Simulation summary

r2SCAN+rVV10 predicts that CsTl2AgBr4 in Cmcm has a 5p orbital population per Cs atom (occupied states) of 6.0, an occupied Cs 5p band center relative to the valence band maximum of -7.71 eV, a 6s orbital population per Tl atom (occupied states) of 2.0, an occupied Tl 6s band center relative to the valence band maximum of -3.77 eV, a 6p orbital population per Tl atom (occupied states) of 0.8 and a 4d orbital population per Ag atom (occupied states) of 9.9.
r2SCAN meta-GGA predicts that GaPOS3 in P1 has a 2p orbital population per O atom (occupied states) of 4.9, an occupied O 2p band center relative to the valence band maximum of -4.25 eV, a 3p orbital population per S atom (occupied states) of 4.4 and an occupied S 3p band center relative to the valence band maximum of -2.18 eV.
r2SCAN meta-GGA gives In1 La2 Pt4 Sb3 in No. 115 a 5s orbital population per In atom (occupied states) of 1.2, a mean energy of the filled indium 5s states measured from the Fermi level of -6.09 eV, a 5p orbital population per In atom (occupied states) of 2.1, a mean energy of the filled indium 5p states measured from the Fermi level of -3.47 eV, a 5s orbital population per Sb atom (occupied states) of 1.5 and a mean energy of the filled antimony 5s states measured from the Fermi level of -10.36 eV.
r2SCAN meta-GGA gives S2 Sn1 Y3 in No. 164 a 4d orbital population per Y atom (occupied states) of 2.1, a 5s orbital population per Sn atom (occupied states) of 1.4, a mean energy of the filled tin 5s states measured from the Fermi level of -7.40 eV, a 5p orbital population per Sn atom (occupied states) of 3.0, a mean energy of the filled tin 5p states measured from the Fermi level of -1.96 eV and a 3p orbital population per S atom (occupied states) of 4.6.
r2SCAN meta-GGA predicts that Au2AlSn in P21/m has a 5d orbital population per Au atom (occupied states) of 9.6, a mean energy of the filled gold 5d states measured from the Fermi level of -5.48 eV, a 3p orbital population per Al atom (occupied states) of 2.2, a mean energy of the filled aluminum 3p states measured from the Fermi level of -4.52 eV, a 5s orbital population per Sn atom (occupied states) of 1.7 and a mean energy of the filled tin 5s states measured from the Fermi level of -6.83 eV.
r2SCAN+U predicts that Ni3 O24 P6 Sn2 V1 in No. 146 has a 3d orbital population per V atom (occupied states) of 2.9, an occupied V 3d band center relative to the valence band maximum of -3.54 eV, a 3p orbital population per P atom (occupied states) of 1.1, an occupied P 3p band center relative to the valence band maximum of -5.74 eV, a 2p orbital population per O atom (occupied states) of 5.0 and an occupied O 2p band center relative to the valence band maximum of -3.66 eV.
r2SCAN+rVV10 gives C6H8Mn3O10P2 in No. 14 a 3p orbital population per P atom (occupied states) of 1.1, an occupied P 3p band center relative to the valence band maximum of -7.35 eV, a 2p orbital population per O atom (occupied states) of 5.0 and an occupied O 2p band center relative to the valence band maximum of -5.27 eV.
r2SCAN meta-GGA predicts that Al9 Ca2 Fe3 in No. 15 has a 3d orbital population per Fe atom (occupied states) of 6.9, a mean energy of the filled iron 3d states measured from the Fermi level of -2.19 eV, a 3p orbital population per Al atom (occupied states) of 2.4 and a mean energy of the filled aluminum 3p states measured from the Fermi level of -3.21 eV.
r2SCAN meta-GGA gives Ag1 Mg8 Zn2 in No. 12 a 4d orbital population per Ag atom (occupied states) of 9.9, a mean energy of the filled silver 4d states measured from the Fermi level of -5.50 eV, a 3d orbital population per Zn atom (occupied states) of 10 and a mean energy of the filled zinc 3d states measured from the Fermi level of -7.61 eV.
r2SCAN meta-GGA predicts that Ga3 La4 Mg1 in No. 123 has a 5d orbital population per La atom (occupied states) of 2.3, a mean energy of the filled lanthanum 5d states measured from the Fermi level of -1.64 eV, a 4f orbital population per La atom (occupied states) of 0.2, a mean energy of the filled lanthanum 4f states measured from the Fermi level of -0.89 eV, a 4s orbital population per Ga atom (occupied states) of 1.2 and a mean energy of the filled gallium 4s states measured from the Fermi level of -5.82 eV.
r2SCAN meta-GGA predicts that Mg4Pt2Cu in R-3m has a 5d orbital population per Pt atom (occupied states) of 9.5, a mean energy of the filled platinum 5d states measured from the Fermi level of -3.35 eV, a 3d orbital population per Cu atom (occupied states) of 9.9 and a mean energy of the filled copper 3d states measured from the Fermi level of -2.92 eV.
r2SCAN+U+rVV10 gives Fe(CO3)(SO4) in P-1 a 3d orbital population per Fe atom (occupied states) of 5.6, an occupied Fe 3d band center relative to the valence band maximum of -5.65 eV, a 2p orbital population per C atom (occupied states) of 1.3, an occupied C 2p band center relative to the valence band maximum of -5.14 eV, a 3p orbital population per S atom (occupied states) of 1.2 and an occupied S 3p band center relative to the valence band maximum of -6.40 eV.
r2SCAN meta-GGA gives KPdRhF6 in Imma a 3p orbital population per K atom (occupied states) of 6.0, an occupied K 3p band center relative to the valence band maximum of -12.73 eV, a 4d orbital population per Pd atom (occupied states) of 8.3, an occupied Pd 4d band center relative to the valence band maximum of -1.98 eV, a 4d orbital population per Rh atom (occupied states) of 7.1 and an occupied Rh 4d band center relative to the valence band maximum of -2.19 eV.
r2SCAN meta-GGA predicts that Co1 Ir1 Rh1 Ti1 in No. 47 has a 3d orbital population per Ti atom (occupied states) of 2.8, a mean energy of the filled titanium 3d states measured from the Fermi level of -2.62 eV, a 3d orbital population per Co atom (occupied states) of 7.7, a mean energy of the filled cobalt 3d states measured from the Fermi level of -2.29 eV, a 4d orbital population per Rh atom (occupied states) of 8.3 and a mean energy of the filled rhodium 4d states measured from the Fermi level of -2.94 eV.
r2SCAN meta-GGA predicts that Ag9 Pd3 Sr1 in No. 12 has a 4d orbital population per Pd atom (occupied states) of 9.6, a mean energy of the filled palladium 4d states measured from the Fermi level of -2.37 eV, a 4d orbital population per Ag atom (occupied states) of 9.9 and a mean energy of the filled silver 4d states measured from the Fermi level of -4.66 eV.
r2SCAN meta-GGA gives Pd2 Pt1 Zn5 in No. 139 a 4d orbital population per Pd atom (occupied states) of 9.5, a mean energy of the filled palladium 4d states measured from the Fermi level of -3.27 eV, a 5d orbital population per Pt atom (occupied states) of 9.4, a mean energy of the filled platinum 5d states measured from the Fermi level of -3.60 eV, a 3d orbital population per Zn atom (occupied states) of 10 and a mean energy of the filled zinc 3d states measured from the Fermi level of -7.65 eV.
r2SCAN meta-GGA predicts that N-diniobium pentoxide has a 4d orbital population per Nb atom (occupied states) of 2.5, an occupied Nb 4d band center relative to the valence band maximum of -3.87 eV, a 2p orbital population per O atom (occupied states) of 4.8 and an occupied O 2p band center relative to the valence band maximum of -2.64 eV.
r2SCAN meta-GGA predicts that Ga1 Ge4 La2 Pt3 in No. 115 has a 5d orbital population per La atom (occupied states) of 2.1, a mean energy of the filled lanthanum 5d states measured from the Fermi level of -2.81 eV, a 4f orbital population per La atom (occupied states) of 0.2, a mean energy of the filled lanthanum 4f states measured from the Fermi level of -1.94 eV, a 5d orbital population per Pt atom (occupied states) of 8.9 and a mean energy of the filled platinum 5d states measured from the Fermi level of -3.92 eV.
r2SCAN+rVV10 predicts that As2 Ca6 N1 P1 in No. 14 has a 4s orbital population per As atom (occupied states) of 1.8, an occupied As 4s band center relative to the valence band maximum of -9.36 eV, a 4p orbital population per As atom (occupied states) of 4.9, an occupied As 4p band center relative to the valence band maximum of -1.25 eV, a 3p orbital population per P atom (occupied states) of 5.0 and an occupied P 3p band center relative to the valence band maximum of -1.02 eV.
r2SCAN meta-GGA predicts that Rh2 Sb2 Sc1 in No. 59 has a 3d orbital population per Sc atom (occupied states) of 1.8, a mean energy of the filled scandium 3d states measured from the Fermi level of -2.41 eV, a 4d orbital population per Rh atom (occupied states) of 8.5, a mean energy of the filled rhodium 4d states measured from the Fermi level of -2.75 eV, a 5s orbital population per Sb atom (occupied states) of 1.6 and a mean energy of the filled antimony 5s states measured from the Fermi level of -10.08 eV.
r2SCAN meta-GGA predicts that Mg4MoPt15 in P4/mmm has a 4d orbital population per Mo atom (occupied states) of 5.1, a mean energy of the filled molybdenum 4d states measured from the Fermi level of -3.58 eV, a 5d orbital population per Pt atom (occupied states) of 9.0 and a mean energy of the filled platinum 5d states measured from the Fermi level of -3.47 eV.
r2SCAN+rVV10 predicts that C12H20CoN6O8S2 in No. 12 has a 2p orbital population per N atom (occupied states) of 2.7, an occupied N 2p band center relative to the valence band maximum of -6.39 eV, a 1s orbital population per H atom (occupied states) of 0.5, an occupied H 1s band center relative to the valence band maximum of -7.42 eV, a 3p orbital population per S atom (occupied states) of 4.4 and an occupied S 3p band center relative to the valence band maximum of -2.60 eV.
r2SCAN+rVV10 gives C7H8Cu2N16 in No. 2 a 3d orbital population per Cu atom (occupied states) of 9.3, an occupied Cu 3d band center relative to the valence band maximum of -2.47 eV, a 2p orbital population per C atom (occupied states) of 2.8, an occupied C 2p band center relative to the valence band maximum of -5.83 eV, a 2p orbital population per N atom (occupied states) of 3.2 and an occupied N 2p band center relative to the valence band maximum of -5.29 eV.
r2SCAN meta-GGA gives Li4RuPdGa2 in P-4m2 a 4d orbital population per Ru atom (occupied states) of 7.7, a mean energy of the filled ruthenium 4d states measured from the Fermi level of -1.75 eV, a 4d orbital population per Pd atom (occupied states) of 9.5, a mean energy of the filled palladium 4d states measured from the Fermi level of -3.17 eV, a 4s orbital population per Ga atom (occupied states) of 1.3 and a mean energy of the filled gallium 4s states measured from the Fermi level of -6.66 eV.
r2SCAN meta-GGA predicts that Ba3 In4 Zn1 in No. 59 has a 5p orbital population per In atom (occupied states) of 2.7 and a mean energy of the filled indium 5p states measured from the Fermi level of -1.80 eV.
r2SCAN+U predicts that SrAg3Mn4O12 in Im-3 has a 4d orbital population per Ag atom (occupied states) of 9.1, a mean energy of the filled silver 4d states measured from the Fermi level of -4.70 eV, a 3d orbital population per Mn atom (occupied states) of 4.9, a mean energy of the filled manganese 3d states measured from the Fermi level of -4.44 eV, a 2p orbital population per O atom (occupied states) of 5.0 and a mean energy of the filled oxygen 2p states measured from the Fermi level of -3.90 eV.
r2SCAN meta-GGA gives Ag2 In1 Y1 in No. 194 a 4d orbital population per Y atom (occupied states) of 2.1, a mean energy of the filled yttrium 4d states measured from the Fermi level of -2.22 eV, a 4d orbital population per Ag atom (occupied states) of 9.7, a mean energy of the filled silver 4d states measured from the Fermi level of -5.29 eV, a 5s orbital population per In atom (occupied states) of 1.3 and a mean energy of the filled indium 5s states measured from the Fermi level of -5.95 eV.
r2SCAN meta-GGA predicts that La1 N3 Nb2 in No. 71 has a 2p orbital population per N atom (occupied states) of 4.0 and a mean energy of the filled nitrogen 2p states measured from the Fermi level of -4.81 eV.
r2SCAN meta-GGA predicts that As2 Pd8 Zn1 in No. 8 has a 4d orbital population per Pd atom (occupied states) of 9.3, a mean energy of the filled palladium 4d states measured from the Fermi level of -2.84 eV, a 3d orbital population per Zn atom (occupied states) of 10, a mean energy of the filled zinc 3d states measured from the Fermi level of -7.00 eV, a 4s orbital population per As atom (occupied states) of 1.6 and a mean energy of the filled arsenic 4s states measured from the Fermi level of -12.08 eV.
r2SCAN meta-GGA gives AgCrS2 (silver chromium disulfide) in No. 194 a 4d orbital population per Ag atom (occupied states) of 9.8, an occupied Ag 4d band center relative to the valence band maximum of -3.77 eV, a 3d orbital population per Cr atom (occupied states) of 4.7, an occupied Cr 3d band center relative to the valence band maximum of -2.16 eV, a 3p orbital population per S atom (occupied states) of 4.7 and an occupied S 3p band center relative to the valence band maximum of -3.11 eV.
r2SCAN meta-GGA predicts that Au1 Ba6 Sn2 in No. 14 has a 5p orbital population per Ba atom (occupied states) of 6.0, a mean energy of the filled barium 5p states measured from the Fermi level of -14.52 eV, a 5d orbital population per Au atom (occupied states) of 9.8, a mean energy of the filled gold 5d states measured from the Fermi level of -5.01 eV, a 5s orbital population per Sn atom (occupied states) of 1.8 and a mean energy of the filled tin 5s states measured from the Fermi level of -6.51 eV.
r2SCAN meta-GGA gives In5 Mg1 in No. 65 a 5s orbital population per In atom (occupied states) of 1.3, a mean energy of the filled indium 5s states measured from the Fermi level of -4.73 eV, a 5p orbital population per In atom (occupied states) of 1.9 and a mean energy of the filled indium 5p states measured from the Fermi level of -3.52 eV.